| crystal | symmetry | method | result |
|---|---|---|---|
| LiMnI4 | P2/m | r2SCAN+U+rVV10 | sizes of spin moments (with spin-orbit coupling, Mn) 4.40 μB; net spin moment (with spin-orbit coupling) 4.24 μB per formula unit |
| GdIrH6 | R-3m | r²SCAN | sizes of spin moments (with spin-orbit coupling, Gd) 6.89 μB |
| Mg2NiWO6 | R3 | r2SCAN+U | sizes of spin moments (with spin-orbit coupling, Ni) 1.69 μB |
| HgMn(SeCN)4 | I-4 | r²SCAN | sizes of spin moments (with spin-orbit coupling, Mn) 3.92 μB |
| HfTaMn2 | P4/mmm | r²SCAN | sizes of spin moments (with spin-orbit coupling, Ta) 0.19 μB; sizes of spin moments (with spin-orbit coupling, Mn) 0.55 μB; net spin moment (with spin-orbit coupling) 0.59 μB per formula unit |
| MnRuSn4 | I4/mcm | r²SCAN | sizes of spin moments (with spin-orbit coupling, Mn) 4.04 μB |
| Cu2MnSnTe2S2 | C2 | r²SCAN | sizes of spin moments (with spin-orbit coupling, Mn) 4.15 μB |
| Li3Ce3PaS8 | R-3m | r²SCAN | sizes of spin moments (with spin-orbit coupling, Ce) 1.00 μB; sizes of spin moments (with spin-orbit coupling, Pa) 0.75 μB; net spin moment (with spin-orbit coupling) 3.90 μB per formula unit |
| FrZnCmSe3 | Cmcm | r2SCAN+rVV10 | sizes of spin moments (with spin-orbit coupling, Cm) 6.56 μB |
| Zr2VTe4 | C2/m | r2SCAN+rVV10 | sizes of spin moments (with spin-orbit coupling, Zr) 0.15 μB; sizes of spin moments (with spin-orbit coupling, V) 2.32 μB |
| Pb2FePuO8 | Cmmm | r²SCAN | sizes of spin moments (with spin-orbit coupling, Fe) 3.90 μB; sizes of spin moments (with spin-orbit coupling, Pu) 2.51 μB |
| Fe3Sb2O4Br4 | Cmce | r2SCAN+U+rVV10 | sizes of spin moments (with spin-orbit coupling, Fe) 3.29 μB |
| K3ScNp2O9 | P-3m1 | r²SCAN | sizes of spin moments (with spin-orbit coupling, Np) 0.95 μB |
| Tl2CaUTe4 | P2/m | r2SCAN+rVV10 | sizes of spin moments (with spin-orbit coupling, U) 2.08 μB |
| Ta5VW2 | I4/mmm | r²SCAN | sizes of spin moments (with spin-orbit coupling, V) 1.44 μB |
| Ta3VGa2C2 | P3m1 | r²SCAN | sizes of spin moments (with spin-orbit coupling, V) 0.31 μB |
| Ra3Tc2O8 | R-3m | r²SCAN | sizes of spin moments (with spin-orbit coupling, Tc) 0.87 μB |
| HgUBr3 | R-3 | r2SCAN+rVV10 | sizes of spin moments (with spin-orbit coupling, U) 2.64 μB; net spin moment (with spin-orbit coupling) 2.90 μB per formula unit |
| Na3LiNp2O6 | C2/m | r2SCAN+U | sizes of spin moments (with spin-orbit coupling, Np) 2.48 μB; net spin moment (with spin-orbit coupling) 5.73 μB per formula unit |
| UIr2Ge2 | P4/nmm | r²SCAN | sizes of spin moments (with spin-orbit coupling, U) 2.12 μB |
| V3Cr2Au | P4/mmm | r²SCAN | sizes of spin moments (with spin-orbit coupling, Cr) 1.73 μB; net spin moment (with spin-orbit coupling) 1.69 μB per formula unit |
| CePuCl6 | P-6 | r2SCAN+U | sizes of spin moments (with spin-orbit coupling, Ce) 0.98 μB; sizes of spin moments (with spin-orbit coupling, Pu) 4.64 μB; net spin moment (with spin-orbit coupling) 5.84 μB per formula unit |
| YbYGe2O7 | C2 | r²SCAN | sizes of spin moments (with spin-orbit coupling, Yb) 0.88 μB; net spin moment (with spin-orbit coupling) 0.92 μB per formula unit |
| Eu6PoO12 | R-3 | r²SCAN | sizes of spin moments (with spin-orbit coupling, Eu) 5.91 μB; net spin moment (with spin-orbit coupling) 35.84 μB per formula unit |